thallium chloride (space group Cmcm) / HSE06 hybrid DFT / computed minimum direct energy gap 3.05 eV / bandgap calculated with spin–orbit coupling (SOC) 2.79 eV / computed SOC-corrected minimum direct gap 2.87 eV; vs experiment: TlCl (CsCl structure, Pm-3m): smallest direct gap 3.41 eV (4.2 K, X6+ to X6-), band gap 3.25 eV (4.2 K, indirect, X6+ to R6-)
InZn2Y8 (space group C2/m) / r2SCAN meta-GGA / In quadrupolar coupling constant CQ (absolute value) 107 MHz / highest-frequency In NQR line 17.7 MHz
tetragonal ruthenium sesquisilicide, free holes / r²SCAN+SOC (remark: The undoped crystal's own electrons and holes change the coefficient by 10 μV/K or more up to 10¹⁸ per cm³ at 600 K and up to 10¹⁹ at 900 K, and the second set's often at heavier doping and lower temperature too. Those values hang on the gap, and on giving electrons and holes the same relaxation time. HSE06 gives these bands a gap of 0.87 eV) / thermoelectric power (TEP) at 600 K with doping of 1e+18 per cubic centimetre 428 μV K⁻¹ / thermoelectric power (TEP) at 600 K with doping of 1e+19 per cubic centimetre 310 μV K⁻¹ / thermoelectric power (TEP) at 600 K with doping of 1e+20 per cubic centimetre 150 μV K⁻¹ / thermoelectric power (TEP) at 600 K with doping of 1e+21 per cubic centimetre 75 μV K⁻¹
Nb3Hf3Sb2 (space group R32), spin-orbit: if heavy / Eliashberg theory (on r²SCAN's linear response, with PBEsol's spin-orbit correction) / Tc (iso. Eliashberg, r2SCAN, incl. any SOC correction) 8.5 K / anisotropic Eliashberg Tc (r2SCAN, with any spin-orbit correction) 8.5 K / EPC constant λ 1.05 / Allen-Dynes logarithmic average frequency ωln (r2SCAN, any SOC correction included) 11.4 meV / γ (r2SCAN, with SOC correction if any) 36.11 mJ/(mol K²) / clean-limit London penetration depth (r2SCAN, with any spin-orbit correction) 79 nm
IrPTe (space group P2_13), free holes / HSE06+SOC / highest power factor normalised by the relaxation time at room temperature with a Seebeck coefficient of magnitude no less than 100 microvolts per K 16 ×10¹⁰ W/(m K² s)
Ba2Sr(BO3)2 (space group C2/m) / r2SCAN meta-GGA / Vzz(Ba) 11.0 ×10²¹ V/m² / barium electric field gradient (EFG) asymmetry parameter 0.16 / Ba quadrupolar coupling constant CQ (absolute value) 62.9 MHz / highest-frequency Ba NQR line 31.6 MHz / Vzz(Sr) -6.42 ×10²¹ V/m² / strontium electric field gradient (EFG) asymmetry parameter 0.45
Sn2Sc4C (space group I4/mmm) / r2SCAN meta-GGA / computed energy gap 0.0 eV
monoclinic gadolinium oxide (space group C2/m), calculated at 300 K / r2SCAN meta-GGA / third-order force as a percentage of the second-order force for classical thermal displacements 14 / Γ_4ph as a percentage of Γ_total for heat-carrying phonons 17 / coherences' conductivity κC as a percentage of total lattice thermal conductivity 17
PdTi3N (space group I4/mcm) / r2SCAN meta-GGA / average interband ε₂ between 800 and 2500 nm 32
chalcopyrite magnesium germanium arsenide, B at the Ge position (BGe) / r²SCAN, against HSE06's band edges / deepest defect level measured from the nearest band edge 0.09 eV / B acceptor binding energy measured from the VBM 0.09 eV
CaYMgAg (space group P4mm) / r2SCAN meta-GGA / bandwidth of hyperbolic dispersion 0.00 eV / average interband ε₂ between 800 and 2500 nm 33
MgK2Cl2I2 (space group I4/mmm) / SevenNet-0 (machine-learned potential) / Hill-averaged shear modulus GH 8.31 GPa / VRH-averaged elastic modulus E 21.66 GPa / single-crystal elastic constant C11 32.73 GPa / single-crystal elastic constant C12 15.31 GPa / single-crystal elastic constant C13 10.76 GPa / single-crystal elastic constant C33 27.76 GPa
Ti6N (space group P-31m), (0001) biaxial strain, ε = +1.5% / DFT (PBEsol) (remark: without LO-TO splitting) / highest-frequency Γ mode without LO–TO splitting 569 cm-1
Zn5CuFe4 (space group P4/mmm) / r2SCAN meta-GGA / formation energy per atom 0.0 eV/atom
In8Ca3Li3 (space group Immm) / r²SCAN+rVV10 / average volume per atom 24 Å³ per atom
CoLaSb2 (space group I4/mmm) / r2SCAN meta-GGA / largest on-site spin moment (sphere-integrated) 1.46 μB
Pa2CrZnO8 (space group C2/m) / r2SCAN meta-GGA / average volume per atom 12 Å³ per atom
ZrPdSi (space group Pnma) / r2SCAN meta-GGA / lightness (L*) 76 / CIE a* 3 / yellowness (b*) 2 / C*ab 3
ThRh3(100) [Pm-3m] deposited on InGaSb2(001) [P-4m2] [zincblende (100)] / r²SCAN+rVV10 / minimum interfacial distance 2.40 Å / dipole potential step across the interface 0.59 eV
gallium tantalate (space group C2/m) / HSE06 hybrid DFT / average volume per atom 12 Å³ per atom
K2TaBr6 (space group Fm-3m), on the lattice of K2TaCl6 / DFT-LDA / density of states N(E) averaged over approximately EF ± 0.2 eV 0.487 states/eV per atom
ZnPtZr2 (space group P4/mmm) / r2SCAN meta-GGA / formation energy per atom -0.7 eV/atom
Zn2Cd3Se4Te (space group Cm), 2 GPa / Stillinger-Weber (force field) / average volume per atom 26 Å³ per atom
AgPS (space group Pnma) / r²SCAN+SOC (remark: The undoped crystal's own electrons and holes change the coefficient by 10 μV/K or more up to 10¹⁹ per cm³ at 600 K and up to 10²⁰ at 900 K, and the second set's often at heavier doping and lower temperature too. Those values, of which some even have their sign reversed, hang on the gap, and on giving electrons and holes the same relaxation time. r2SCAN usually makes a gap too narrow. HSE06 gives these bands a gap of 0.89 eV) / intrinsic Seebeck coefficient along the a axis at room temperature 534 μV K⁻¹ / intrinsic Seebeck coefficient along the a axis at 600 K 356 μV K⁻¹ / intrinsic Seebeck coefficient along the a axis at 900 K 298 μV K⁻¹ / Sb (undoped, 300 K) -118 μV K⁻¹ / Sb (undoped, 600 K) -132 μV K⁻¹ / Sb (undoped, 900 K) -130 μV K⁻¹